Calculations on NaOs2P2 in I4/mmm (element: Os) with PBEsol, harmonic yield an edge ratio ν_high/ν_low of the lowest-frequency vibrational band gap calculated with PBEsol (1 if no gap opens) of 1.21, an E_ZPE from PBEsol phonons of 44.0 meV/atom, a phonon entropy at 298 K calculated with the PBEsol functional of 135.0 J/(mol K), a constant-volume heat capacity at 298 K (PBEsol, harmonic approximation) of 110.0 J/(mol K), an Os-projected mean phonon frequency from PBEsol of 143 cm-1 and a PBEsol rms displacement of Os along one axis at 298 K of 0.062 Å.
In the lab, Li2O2 (P63/mmc) shows a standard entropy of 56 J/(mol K) (298 K) and a heat capacity of 70.6 J/(mol K) (298 K). Calculations on Li2O2 in P-6m2 with PBEsol, harmonic yield an edge ratio ν_high/ν_low of the lowest-frequency vibrational band gap calculated with PBEsol (1 if no gap opens) of 1.2, an E_ZPE from PBEsol phonons of 72.4 meV/atom, a phonon entropy at 298 K calculated with the PBEsol functional of 64.0 J/(mol K) and a constant-volume heat capacity at 298 K (PBEsol, harmonic approximation) of 74.0 J/(mol K).
With PBEsol, harmonic, we obtain for ZnBiO2Cl in P4mm an edge ratio ν_high/ν_low of the lowest-frequency vibrational band gap calculated with PBEsol (1 if no gap opens) of 1, an E_ZPE from PBEsol phonons of 45.0 meV/atom and a phonon entropy at 298 K calculated with the PBEsol functional of 142.5 J/(mol K).
Calculations on Li7Rh in Pmna with PBEsol, harmonic yield an edge ratio ν_high/ν_low of the lowest-frequency vibrational band gap calculated with PBEsol (1 if no gap opens) of 1, an E_ZPE from PBEsol phonons of 47.1 meV/atom, a phonon entropy at 298 K calculated with the PBEsol functional of 201.6 J/(mol K) and a constant-volume heat capacity at 298 K (PBEsol, harmonic approximation) of 173.6 J/(mol K).
With PBEsol, harmonic, we obtain for Hf4Cs8AsF21 in P3m1 an edge ratio ν_high/ν_low of the lowest-frequency vibrational band gap calculated with PBEsol (1 if no gap opens) of 1.56, an E_ZPE from PBEsol phonons of 34.8 meV/atom and a phonon entropy at 298 K calculated with the PBEsol functional of 1340 J/(mol K).
With PBEsol, harmonic, we obtain for TbLi2O2 in I4/mmm an edge ratio ν_high/ν_low of the lowest-frequency vibrational band gap calculated with PBEsol (1 if no gap opens) of 1, an E_ZPE from PBEsol phonons of 69.4 meV/atom and a phonon entropy at 298 K calculated with the PBEsol functional of 87.5 J/(mol K).
With PBEsol, harmonic, we obtain for Ga12Cu5Gd2 in I4/mmm an edge ratio ν_high/ν_low of the lowest-frequency vibrational band gap calculated with PBEsol (1 if no gap opens) of 1.19, an E_ZPE from PBEsol phonons of 26.9 meV/atom and a phonon entropy at 298 K calculated with the PBEsol functional of 703 J/(mol K).
Calculations on Sn2RaP2 in P42mc (element: Ra) with PBEsol, harmonic yield an edge ratio ν_high/ν_low of the lowest-frequency vibrational band gap calculated with PBEsol (1 if no gap opens) of 1.11, an E_ZPE from PBEsol phonons of 27.2 meV/atom, a phonon entropy at 298 K calculated with the PBEsol functional of 207.0 J/(mol K), a Ra-projected mean phonon frequency from PBEsol of 46 cm-1, a radium mean force constant ⟨F⟩ calculated with PBEsol of 34 N/m and a PBEsol rms displacement of Ra along one axis at 0 K of 0.0434 Å.
Calculations on Na2Pb5Sn in P4/mmm with PBEsol, harmonic yield an edge ratio ν_high/ν_low of the lowest-frequency vibrational band gap calculated with PBEsol (1 if no gap opens) of 1.56, an E_ZPE from PBEsol phonons of 14.3 meV/atom, a phonon entropy at 298 K calculated with the PBEsol functional of 424.8 J/(mol K) and a constant-volume heat capacity at 298 K (PBEsol, harmonic approximation) of 196.8 J/(mol K).
Calculations on zircon VScO4 with PBEsol, harmonic yield an edge ratio ν_high/ν_low of the lowest-frequency vibrational band gap calculated with PBEsol (1 if no gap opens) of 1.55, an E_ZPE from PBEsol phonons of 72.9 meV/atom, a phonon entropy at 298 K calculated with the PBEsol functional of 113.4 J/(mol K) and a constant-volume heat capacity at 298 K (PBEsol, harmonic approximation) of 110.4 J/(mol K).
Calculations on ThAu2SrO4 in C2/m (element: Th) with PBEsol, harmonic yield an edge ratio ν_high/ν_low of the lowest-frequency vibrational band gap calculated with PBEsol (1 if no gap opens) of 1.23, an E_ZPE from PBEsol phonons of 47.4 meV/atom, a phonon entropy at 298 K calculated with the PBEsol functional of 252.0 J/(mol K), a constant-volume heat capacity at 298 K (PBEsol, harmonic approximation) of 168.8 J/(mol K), a Th-projected mean phonon frequency from PBEsol of 115 cm-1 and a PBEsol rms displacement of Th along one axis at 298 K of 0.138 Å.
With PBEsol, harmonic, we obtain for spinel In2ZnS4 an edge ratio ν_high/ν_low of the lowest-frequency vibrational band gap calculated with PBEsol (1 if no gap opens) of 1.03, an E_ZPE from PBEsol phonons of 35.7 meV/atom and a phonon entropy at 298 K calculated with the PBEsol functional of 221.2 J/(mol K).
Calculations on Lu2GeTe4 in Fd-3m with PBEsol, harmonic yield an edge ratio ν_high/ν_low of the lowest-frequency vibrational band gap calculated with PBEsol (1 if no gap opens) of 1, an E_ZPE from PBEsol phonons of 18.2 meV/atom and a phonon entropy at 298 K calculated with the PBEsol functional of 333.2 J/(mol K).
With PBEsol, harmonic, we obtain for BiLi4S2Cl3 in R-3m an edge ratio ν_high/ν_low of the lowest-frequency vibrational band gap calculated with PBEsol (1 if no gap opens) of 1, an E_ZPE from PBEsol phonons of 31.7 meV/atom, a phonon entropy at 298 K calculated with the PBEsol functional of 331 J/(mol K) and a constant-volume heat capacity at 298 K (PBEsol, harmonic approximation) of 234 J/(mol K).
With PBEsol, harmonic, we obtain for Mg6Y5Ba2 in I4/mmm (element: Ba) an edge ratio ν_high/ν_low of the lowest-frequency vibrational band gap calculated with PBEsol (1 if no gap opens) of 1.13, an E_ZPE from PBEsol phonons of 24.7 meV/atom, a phonon entropy at 298 K calculated with the PBEsol functional of 523 J/(mol K), a Ba-projected mean phonon frequency from PBEsol of 58 cm-1 and a barium mean force constant ⟨F⟩ calculated with PBEsol of 32 N/m.
With PBEsol, harmonic, we obtain for AlBaLi4 in R-3m (element: Ba) an edge ratio ν_high/ν_low of the lowest-frequency vibrational band gap calculated with PBEsol (1 if no gap opens) of 1, an E_ZPE from PBEsol phonons of 40.9 meV/atom, a phonon entropy at 298 K calculated with the PBEsol functional of 181.8 J/(mol K), a Ba-projected mean phonon frequency from PBEsol of 48 cm-1, a barium mean force constant ⟨F⟩ calculated with PBEsol of 22 N/m and a PBEsol rms displacement of Ba along one axis at 0 K of 0.0537 Å.
With PBEsol, harmonic, we obtain for Ni3PbBiS2 in R-3m an edge ratio ν_high/ν_low of the lowest-frequency vibrational band gap calculated with PBEsol (1 if no gap opens) of 1.6, an E_ZPE from PBEsol phonons of 31.3 meV/atom and a phonon entropy at 298 K calculated with the PBEsol functional of 256.9 J/(mol K).
With PBEsol, harmonic, we obtain for ZnBaPF in P4/nmm (element: Zn) an edge ratio ν_high/ν_low of the lowest-frequency vibrational band gap calculated with PBEsol (1 if no gap opens) of 1.17, an E_ZPE from PBEsol phonons of 32.5 meV/atom, a phonon entropy at 298 K calculated with the PBEsol functional of 132.4 J/(mol K), a constant-volume heat capacity at 298 K (PBEsol, harmonic approximation) of 93.2 J/(mol K), a Zn-projected mean phonon frequency from PBEsol of 132 cm-1 and a PBEsol rms displacement of Zn along one axis at 298 K of 0.101 Å.
With PBEsol, harmonic, we obtain for BaHoCu2O5 in P4/mmm an edge ratio ν_high/ν_low of the lowest-frequency vibrational band gap calculated with PBEsol (1 if no gap opens) of 1, an E_ZPE from PBEsol phonons of 50.7 meV/atom and a phonon entropy at 298 K calculated with the PBEsol functional of 217.8 J/(mol K).
With PBEsol, harmonic, we obtain for BeCuIr2Tb2 in C2/m an edge ratio ν_high/ν_low of the lowest-frequency vibrational band gap calculated with PBEsol (1 if no gap opens) of 1.19, an E_ZPE from PBEsol phonons of 30.1 meV/atom, a phonon entropy at 298 K calculated with the PBEsol functional of 217.8 J/(mol K) and a constant-volume heat capacity at 298 K (PBEsol, harmonic approximation) of 140.4 J/(mol K).
Calculations on thiospinel Zr2CuS4 (element: Cu) with PBEsol, harmonic yield an edge ratio ν_high/ν_low of the lowest-frequency vibrational band gap calculated with PBEsol (1 if no gap opens) of 1.12, an E_ZPE from PBEsol phonons of 39.7 meV/atom, a phonon entropy at 298 K calculated with the PBEsol functional of 201.6 J/(mol K), a Cu-projected mean phonon frequency from PBEsol of 146 cm-1, a copper mean force constant ⟨F⟩ calculated with PBEsol of 95 N/m and a PBEsol rms displacement of Cu along one axis at 0 K of 0.0467 Å.
Calculations on BeTiSi in P63/mmc with PBEsol, harmonic yield an edge ratio ν_high/ν_low of the lowest-frequency vibrational band gap calculated with PBEsol (1 if no gap opens) of 1.58, an E_ZPE from PBEsol phonons of 69.1 meV/atom and a phonon entropy at 298 K calculated with the PBEsol functional of 51.3 J/(mol K).
Calculations on Pd2AgH2 in I4/mmm (element: H) with PBEsol, harmonic yield an edge ratio ν_high/ν_low of the lowest-frequency vibrational band gap calculated with PBEsol (1 if no gap opens) of 1.51, an E_ZPE from PBEsol phonons of 49.4 meV/atom, a phonon entropy at 298 K calculated with the PBEsol functional of 137.5 J/(mol K), a mean H-projected phonon frequency ⟨ω⟩ from PBEsol of 473 cm-1, a hydrogen mean force constant ⟨F⟩ calculated with PBEsol of 14 N/m and a PBEsol rms displacement of H along one axis at 0 K of 0.1921 Å.
Calculations on IrZrSb in F-43m (element: Sb) with PBEsol, harmonic yield an edge ratio ν_high/ν_low of the lowest-frequency vibrational band gap calculated with PBEsol (1 if no gap opens) of 1.07, an E_ZPE from PBEsol phonons of 29.7 meV/atom, a phonon entropy at 298 K calculated with the PBEsol functional of 101.1 J/(mol K), a Sb-projected mean phonon frequency from PBEsol of 156 cm-1, an antimony mean force constant ⟨F⟩ calculated with PBEsol of 188 N/m and a PBEsol rms displacement of Sb along one axis at 0 K of 0.0315 Å.
Calculations on Ag2CsF7 in C2/c with PBEsol, harmonic yield an edge ratio ν_high/ν_low of the lowest-frequency vibrational band gap calculated with PBEsol (1 if no gap opens) of 1.09, an E_ZPE from PBEsol phonons of 42.9 meV/atom and a phonon entropy at 298 K calculated with the PBEsol functional of 340 J/(mol K).
Calculations on TbAu2Pb5 in P4/nmm with PBEsol, harmonic yield an edge ratio ν_high/ν_low of the lowest-frequency vibrational band gap calculated with PBEsol (1 if no gap opens) of 1, an E_ZPE from PBEsol phonons of 11.7 meV/atom and a phonon entropy at 298 K calculated with the PBEsol functional of 459.2 J/(mol K).
With PBEsol, harmonic, we obtain for NaBe13 in Fm-3c (element: Na) an edge ratio ν_high/ν_low of the lowest-frequency vibrational band gap calculated with PBEsol (1 if no gap opens) of 1.02, an E_ZPE from PBEsol phonons of 89.0 meV/atom, a phonon entropy at 298 K calculated with the PBEsol functional of 151 J/(mol K), a constant-volume heat capacity at 298 K (PBEsol, harmonic approximation) of 227 J/(mol K), a Na-projected mean phonon frequency from PBEsol of 197 cm-1 and a PBEsol rms displacement of Na along one axis at 298 K of 0.096 Å.
With PBEsol, harmonic, we obtain for Ag2KF2 in R-3m (element: Ag) an edge ratio ν_high/ν_low of the lowest-frequency vibrational band gap calculated with PBEsol (1 if no gap opens) of 1, an E_ZPE from PBEsol phonons of 27.1 meV/atom, a phonon entropy at 298 K calculated with the PBEsol functional of 197.0 J/(mol K), a constant-volume heat capacity at 298 K (PBEsol, harmonic approximation) of 118.5 J/(mol K), an Ag-projected mean phonon frequency from PBEsol of 87 cm-1 and a PBEsol rms displacement of Ag along one axis at 298 K of 0.173 Å.
With PBEsol, harmonic, we obtain for Ga13Sc5 in Cmmm an edge ratio ν_high/ν_low of the lowest-frequency vibrational band gap calculated with PBEsol (1 if no gap opens) of 1.2, an E_ZPE from PBEsol phonons of 29.3 meV/atom and a phonon entropy at 298 K calculated with the PBEsol functional of 619 J/(mol K).
Calculations on Cr2NiCuO6 in R3 with PBEsol, harmonic yield an edge ratio ν_high/ν_low of the lowest-frequency vibrational band gap calculated with PBEsol (1 if no gap opens) of 1.03, an E_ZPE from PBEsol phonons of 65.1 meV/atom and a phonon entropy at 298 K calculated with the PBEsol functional of 180 J/(mol K).
With PBEsol, harmonic, we obtain for PdWP8 in P-31c an edge ratio ν_high/ν_low of the lowest-frequency vibrational band gap calculated with PBEsol (1 if no gap opens) of 1, an E_ZPE from PBEsol phonons of 53.0 meV/atom and a phonon entropy at 298 K calculated with the PBEsol functional of 213 J/(mol K).
Calculations on PdRb2F6 in Fm-3m with PBEsol, harmonic yield an edge ratio ν_high/ν_low of the lowest-frequency vibrational band gap calculated with PBEsol (1 if no gap opens) of 1.78, an E_ZPE from PBEsol phonons of 43.8 meV/atom, a phonon entropy at 298 K calculated with the PBEsol functional of 299.7 J/(mol K), a constant-volume heat capacity at 298 K (PBEsol, harmonic approximation) of 193.5 J/(mol K) and an octahedral tilt mode frequency (PBEsol, negative if imaginary) of 56 cm-1.